Calculations on Y5MgCu4 [P4/mmm] with r²SCAN yield a real part of the dielectric function at 633 nm of -4.2 and an imaginary part of the dielectric function at 633 nm of 9.7.
With r²SCAN, we obtain for Sr2Pt3CuSb4 [P-4m2] a real part of the dielectric function at 633 nm of -2.5 and an imaginary part of the dielectric function at 633 nm of 8.4.
Calculations on UNpNiOs [F-43m] with r²SCAN yield a real part of the dielectric function at 633 nm of 8.2 and an imaginary part of the dielectric function at 633 nm of 51.
Calculations on BaCuSn2 [Cmmm] with r²SCAN yield a real part of the dielectric function at 633 nm of 1.1 and an imaginary part of the dielectric function at 633 nm of 14.